| crystal | symmetry | system | observed | functional | valence band maximum below the vacuum level [eV] |
|---|---|---|---|---|---|
| Mo₂SeTe₃ | P2/m | freestanding sheet, 2 ML | - | MS-PBEl | 5.05 |
| Ca3Cu2Zn2P4 | P-3m1 | (0001) surface, ending in Zn over P, from the bulk band edges | - | r²SCAN | 3.68 |
| NaCl-type LaN (100) surface | - | LaN-terminated, with LaN beneath, from the bulk band edges | - | HSE06 | 3.22 |
| BiCoSeO6 | P-31c | (10-12) surface, ending in 3 O over O, from the bulk band edges | - | r2SCAN+U | 7.23 |
| tetragonal YOF | P4/nmm | (101) surface, ending in F over O, from the bulk band edges | - | HSE06 | 5.55 |
| Ba₃PtS₂ (010) surface | Immm | Ba₃PtS₂-terminated, with Ba₃PtS₂ beneath, from the bulk band edges | - | HSE06 | 4.48 |
| Ag3PdF7 | Cm | (100) surface, ending in 2 F over F, from the bulk band edges | - | r²SCAN | 7.22 |
| SiO₂ (001) surface | P1̄ | O-terminated, with Si beneath, from the bulk band edges | SiO2 (amorphous): surface ionisation energy 9.4 eV | HSE06 | 11.56 |
| AgSnO(AsO₄) | C2/c | (100) surface, O-terminated, with O and AgSnOAs beneath, from the bulk band edges | - | r²SCAN | 6.35 |
| Sr₂MnSi₂O₇ (100) surface | P4̄2₁m | O-terminated, with Sr beneath, from the bulk band edges | - | HSE06 | 6.29 |
| β-V2O5 | P21/m | (001) surface, ending in half a plane of O over O, from the bulk band edges | - | r2SCAN+rVV10 | 9.05 |
| BiSiSe3 | R-3 | (0001) surface, ending in 3 Se over Si, from the bulk band edges | - | HSE06 | 5.58 |
| Ga₄NbO₈ (101̄) surface | C2/m | - | - | r²SCAN | 4.11 |
| Ba2CrO5 | C2/m | (100) surface, ending in O over Cr, from the bulk band edges | - | r²SCAN | 5.76 |
| CdAs₂ (001) surface | P4₁2₁2 | t_film = 5.1 Å | - | r2SCAN+D3(BJ) | 4.80 |
| Be₂CdSe₃ (010) surface | Fdd2 | t_film = 5.8 Å | - | PBEsol+D3 | 5.72 |
| rosiaite-type MnSb₂O₆ (101̄1) surface | - | O-terminated, with O and Sb beneath, from the bulk band edges | - | HSE06 | 7.92 |
| CsCl-type CsI (110) surface | - | - | CsI (Pm-3m): surface ionisation energy 6.45 eV (photoelectric threshold) | r²SCAN | 5.19 |
| Cu₂BeSiS₄ (102) surface | I4̄2m | - | - | r²SCAN | 5.46 |
| MgCd2O3 | Cc | (010) surface, 10.4 Å film | - | r²SCAN | 5.76 |
| Cd2SnO4 | R-3 | (0001) surface | - | r²SCAN | 5.81 |
| ZnBe₃Te₄ (110) surface | P4̄3m | Be₂Te₂-terminated, with ZnBeTe₂ beneath, from the bulk band edges | - | r²SCAN | 5.45 |
| Sr₂Al₆O₁₁ (010) surface | Pnnm | O-terminated, with Al₂O₂ beneath, from the bulk band edges | - | HSE06 | 7.40 |
| BaGdAuSe₃ (010) surface | Cmcm | terminated by a half layer of Ba, with 2 Se beneath, from the bulk band edges | - | HSE06 | 2.90 |